Computed values

According to GGA-PBEsol, SrCa$_{6}$Pb (space group P4/mmm) has a unit-cell parameter a of 5.286 angstrom and a cell parameter along the c axis of 10.63 angstrom.
According to GGA-PBEsol, TiTaNbC$_{3}$ (space group I4mm) has a unit-cell parameter a of 3.115 angstrom, a cell parameter along the c axis of 13.19 angstrom, a D$_{calc}$ of 9.283 g cm⁻³ and a ⟨d$_{NN}$⟩ of 2.163 angstrom.